K4BaGe3O9 (C2)
functional: r2SCAN meta-GGA
convex hull distance ΔE_hull: 5 meV per atom
cohesion energy: 4.60 eV per atom
D_calc: 3.70 g/cc

monoclinic ScTaS₄ (P2/m)
functional: r²SCAN+rVV10
convex hull distance ΔE_hull: 18 meV per atom
cohesion energy: 5.67 eV per atom
D_calc: 4.63 g/cc
ΔE_f with SOC: -1.526 eV per atom

tetragonal red lead (Pb₃O₄) (P4₂/mbc)
functional: r2SCAN meta-GGA
convex hull distance ΔE_hull: 0.0 meV per atom
cohesion energy: 4.00 eV per atom
D_calc: 8.67 g/cc
ΔE_f with SOC: -1.059 eV per atom
observed: cohesive energy = 3.3927 eV per atom (tetragonal, 0 K), density = 9100 kg/m³, or 9.1 g/cm³ (minium), formation enthalpy = -718 kJ/mol (298 K)

Y9AlGe3S21 (R3)
functional: r2SCAN meta-GGA
convex hull distance ΔE_hull: 0.0 meV per atom
cohesion energy: 5.16 eV per atom
D_calc: 3.92 g/cc

CuMgAs2O7 (P21/c)
functional: r2SCAN meta-GGA
convex hull distance ΔE_hull: 3 meV per atom
cohesion energy: 4.43 eV per atom
D_calc: 4.41 g/cc

Li4GaRh3O8 (R-3m)
functional: r2SCAN meta-GGA
convex hull distance ΔE_hull: 2 meV per atom
cohesion energy: 4.63 eV per atom
D_calc: 5.99 g/cc

monoclinic Cs₃NdSm₂Te₆ (C2/m)
functional: r²SCAN+rVV10
remark: 4f levels left out
convex hull distance ΔE_hull: 0.0 meV per atom
D_calc: 5.51 g/cc
ΔE_f with SOC: -1.669 eV per atom

monoclinic Sr₂NbN₃ (C2/c)
functional: r2SCAN meta-GGA
convex hull distance ΔE_hull: 96 meV per atom
cohesion energy: 5.26 eV per atom
D_calc: 4.91 g/cc

BaCa2MgCl8 (P2/m)
functional: r²SCAN+rVV10
convex hull distance ΔE_hull: 72 meV per atom
cohesion energy: 4.23 eV per atom
D_calc: 2.61 g/cc

Tl3NbS4 (P-1)
functional: r²SCAN+rVV10
convex hull distance ΔE_hull: 0.0 meV per atom
cohesion energy: 4.04 eV per atom
D_calc: 6.20 g/cc
ΔE_f with SOC: -0.714 eV per atom

tetragonal Ga(NO₂)(NO₃)₄ (I-4)
functional: r²SCAN+rVV10
convex hull distance ΔE_hull: 6 meV per atom
cohesion energy: 3.80 eV per atom
D_calc: 2.51 g/cc

monoclinic KLa₂TaO₆ (C2/m)
functional: r2SCAN meta-GGA
convex hull distance ΔE_hull: 0.0 meV per atom
cohesion energy: 6.72 eV per atom
D_calc: 6.24 g/cc
ΔE_f with SOC: -3.352 eV per atom

orthorhombic TlZnP₃O₉ (Pbcm)
functional: r2SCAN meta-GGA
convex hull distance ΔE_hull: 0.0 meV per atom
cohesion energy: 4.95 eV per atom
D_calc: 4.22 g/cc
ΔE_f with SOC: -2.128 eV per atom

monoclinic BaNiPuO₆ (C2/c)
functional: r²SCAN+U
convex hull distance ΔE_hull: 136 meV per atom
D_calc: 6.40 g/cc

monoclinic NaAuBr₄ (P2₁/c)
functional: r²SCAN+rVV10
convex hull distance ΔE_hull: 0.0 meV per atom
cohesion energy: 2.56 eV per atom
D_calc: 5.20 g/cc
ΔE_f with SOC: -0.744 eV per atom

hexagonal ErCo(CN)₆ (P6₃/mmc)
functional: r2SCAN meta-GGA
remark: 4f levels left out
convex hull distance ΔE_hull: 234 meV per atom
D_calc: 2.09 g/cc

hexagonal Ca₁₀V₃O₁₂(PO₄)₃F₂ (P-6)
functional: r2SCAN meta-GGA
convex hull distance ΔE_hull: 4 meV per atom
cohesion energy: 5.96 eV per atom
D_calc: 3.25 g/cc

triclinic KSrFe₂I₈ (P1)
functional: r²SCAN+U+rVV10
convex hull distance ΔE_hull: 89 meV per atom
D_calc: 4.26 g/cc
ΔE_f with SOC: -0.890 eV per atom

orthorhombic FrClF₄ (Immm)
functional: r2SCAN meta-GGA
convex hull distance ΔE_hull: 0.0 meV per atom
D_calc: 4.66 g/cc
ΔE_f with SOC: -1.528 eV per atom

CuCmO2 (R-3m)
functional: r2SCAN meta-GGA
convex hull distance ΔE_hull: 44 meV per atom
cohesion energy: 5.69 eV per atom
D_calc: 8.46 g/cc
total magnetization: 0.00 μB per formula unit
ΔE_f with SOC: -2.329 eV per atom

trigonal Li₃LaAs₂ (P-3m1)
functional: r2SCAN meta-GGA
convex hull distance ΔE_hull: 0.0 meV per atom
cohesion energy: 3.58 eV per atom
D_calc: 4.45 g/cc

orthorhombic potassium tellurate (K₂TeO₄) (Fddd)
functional: r2SCAN meta-GGA
convex hull distance ΔE_hull: 35 meV per atom
cohesion energy: 3.71 eV per atom
D_calc: 3.20 g/cc
ΔE_f with SOC: -1.515 eV per atom

triclinic Cs₄Pu₃O₁₀ (P-1)
functional: r²SCAN+U
convex hull distance ΔE_hull: 82 meV per atom
D_calc: 7.47 g/cc

MgSn2Se4 (C2/m)
functional: r²SCAN+rVV10
convex hull distance ΔE_hull: 95 meV per atom
cohesion energy: 3.45 eV per atom
D_calc: 5.48 g/cc
ΔE_f with SOC: -0.647 eV per atom